- Sr2AuSi3 in Fmmm: r2SCAN C44 38.5 GPa, C55 70.3 GPa, C66 38.2 GPa
- Wadsley–Roth VNb₉O₂₅, gap: HSE06, wavelength: 589, thickness: 500: an independent-particle absorption spectrum (r2SCAN, shifted to HSE06's gap) calculated energy of the absorption threshold above the fundamental gap 0.58 eV, refractive index n (λ = 589 nm) 2.31, birefringence at a wavelength of 589 nm 0.057